Computed values

| Compound | Space group | Theory | Average volume per atom [Å³ per atom] |
|---|---|---|---|
| orthorhombic KCuPu₂Te₄ | Cmcm, No. 63 | r2SCAN+rVV10 | 32.2 |